DFT results

When Ag2GeSiTe4 [Aem2, orthorhombic] is calculated with r2SCAN, the conventional cell volume is 1033 Å³, the number of formula units Z is 4 and the volume per atom is 32.28 Å³.

We ran SevenNet-0 (machine-learned potential) on As2GaIn2P [Imm2, orthorhombic] and found that its cell volume V (12 atoms) is 315.7 Å³.